First-principles data

compound & space group & theory & cell volume V (18 atoms) [Å³] \\
\hline
Ta4Ti5 & I4/mmm & PBEsol & 306.1 \\